Task: estimate the DFT (r2SCAN) result for TiFeIrGa [F-43m] (at 600 K).
Answer: lattice thermal conductivity 7.6 W/(m K), isotopically pure lattice thermal conductivity 7.8 W/(m K), lattice thermal conductivity in 100 nm grains 5.7 W/(m K), lattice thermal diffusivity 2.5 mm²/s, isochoric heat capacity 3.05 MJ/(m³ K) and heat capacity weighted anharmonic linewidth percent of frequency 0.82

Q: What does r2SCAN+rVV10 give for GeAsS [Pnna] (300 K)?
A: The lattice thermal conductivity is 5.5 W/(m K), the isotopically pure lattice thermal conductivity is 5.6 W/(m K), the lattice thermal conductivity in 100 nm grains is 2.9 W/(m K), the lattice thermal diffusivity is 3.5 mm²/s, the isochoric heat capacity is 1.56 MJ/(m³ K) and the heat capacity weighted anharmonic linewidth percent of frequency is 0.78.

Task: estimate the DFT (r2SCAN) result for ZnCdSeS [P3m1] (300 K).
Answer: lattice thermal conductivity 6.0 W/(m K), isotopically pure lattice thermal conductivity 6.1 W/(m K), lattice thermal conductivity in 100 nm grains 2.8 W/(m K), lattice thermal diffusivity 3.7 mm²/s, isochoric heat capacity 1.63 MJ/(m³ K) and heat capacity weighted anharmonic linewidth percent of frequency 3.3

Task: estimate the r2SCAN+rVV10 result for IrBa$_6$P$_2$Br$_3$ [C2/m] (600 K).
Answer: lattice thermal conductivity 0.72 W/(m K), isotopically pure lattice thermal conductivity 0.72 W/(m K), lattice thermal conductivity in 100 nm grains 0.64 W/(m K), lattice thermal diffusivity 0.62 mm²/s, isochoric heat capacity 1.15 MJ/(m³ K) and heat capacity weighted anharmonic linewidth percent of frequency 4.8

Q: What does DFT (r2SCAN) give for MgBaAsF [P4/nmm] (300 K)?
A: The lattice thermal conductivity is 5.2 W/(m K), the isotopically pure lattice thermal conductivity is 5.3 W/(m K), the lattice thermal conductivity in 100 nm grains is 3.5 W/(m K), the lattice thermal diffusivity is 3.1 mm²/s, the isochoric heat capacity is 1.67 MJ/(m³ K) and the heat capacity weighted anharmonic linewidth percent of frequency is 1.5.

Task: estimate the DFT (r2SCAN) result for FeU2S5 [C2/c] (at 600 K).
Answer: lattice thermal conductivity (a) 1.2 W/(m K), lattice thermal conductivity (b) 1.1 W/(m K) and lattice thermal conductivity (c) 1.4 W/(m K)

Task: estimate the r2SCAN+rVV10 result for Ba2Zr6BCl17 [I4/m] (at 300 K).
Answer: lattice thermal conductivity 0.69 W/(m K), isotopically pure lattice thermal conductivity 0.71 W/(m K), lattice thermal conductivity in 100 nm grains 0.57 W/(m K), lattice thermal diffusivity 0.45 mm²/s, isochoric heat capacity 1.53 MJ/(m³ K) and heat capacity weighted anharmonic linewidth percent of frequency 2.3

Q: What does r2SCAN+rVV10 give for TiInBa$_2$S$_5$ [Cmc2$_1$] (600 K)?
A: The lattice thermal conductivity is 0.85 W/(m K), the isotopically pure lattice thermal conductivity is 0.85 W/(m K), the lattice thermal conductivity in 100 nm grains is 0.72 W/(m K), the lattice thermal diffusivity is 0.53 mm²/s, the isochoric heat capacity is 1.62 MJ/(m³ K) and the heat capacity weighted anharmonic linewidth percent of frequency is 7.0.

Task: estimate the DFT (r2SCAN) result for AgSr$_3$SbO$_6$ [R$\bar{3}$c] (600 K).
Answer: lattice thermal conductivity 1.4 W/(m K), isotopically pure lattice thermal conductivity 1.4 W/(m K), lattice thermal conductivity in 100 nm grains 1.2 W/(m K), lattice thermal diffusivity 0.51 mm²/s, isochoric heat capacity 2.66 MJ/(m³ K) and heat capacity weighted anharmonic linewidth percent of frequency 7.6

Q: What does r2SCAN+rVV10 give for BiTeSe [C2/m] (600 K)?
A: The lattice thermal conductivity (a) is 0.56 W/(m K), the lattice thermal conductivity (b) is 1.2 W/(m K) and the lattice thermal conductivity (c) is 0.62 W/(m K).

Task: estimate the r2SCAN+U result for CoSiF6 [R-3] (at 600 K).
Answer: lattice thermal conductivity 3.0 W/(m K), isotopically pure lattice thermal conductivity 3.0 W/(m K), lattice thermal conductivity in 100 nm grains 2.6 W/(m K), lattice thermal diffusivity 0.86 mm²/s, isochoric heat capacity 3.42 MJ/(m³ K) and heat capacity weighted anharmonic linewidth percent of frequency 4.8

Q: What does r2SCAN+U give for Co$_2$LiO$_4$ [P2/m] (300 K)?
A: The lattice thermal conductivity (a) is 22 W/(m K), the lattice thermal conductivity (b) is 27 W/(m K) and the lattice thermal conductivity (c) is 4.4 W/(m K).

Q: What does DFT (r2SCAN) give for wurtz-stannite CdLi$_2$SiS$_4$ (300 K)?
A: The lattice thermal conductivity (a) is 6.1 W/(m K), the lattice thermal conductivity (b) is 3.8 W/(m K) and the lattice thermal conductivity (c) is 5.5 W/(m K).

Q: What does DFT (r2SCAN) give for barium cuprate [Cmcm] (600 K)?
A: The lattice thermal conductivity (a) is 2.0 W/(m K), the lattice thermal conductivity (b) is 2.5 W/(m K) and the lattice thermal conductivity (c) is 3.9 W/(m K).

Q: What does r2SCAN+U give for FeAlO$_5$P [P2$_1$/c] (300 K)?
A: The lattice thermal conductivity (a) is 5.9 W/(m K), the lattice thermal conductivity (b) is 6.5 W/(m K) and the lattice thermal conductivity (c) is 6.3 W/(m K).

Q: What does DFT (r2SCAN) give for ZrAsO$_4$ [Cm] (600 K)?
A: The lattice thermal conductivity is 2.3 W/(m K), the isotopically pure lattice thermal conductivity is 2.3 W/(m K), the lattice thermal conductivity in 100 nm grains is 2.0 W/(m K), the lattice thermal diffusivity is 0.92 mm²/s, the isochoric heat capacity is 2.53 MJ/(m³ K) and the heat capacity weighted anharmonic linewidth percent of frequency is 5.6.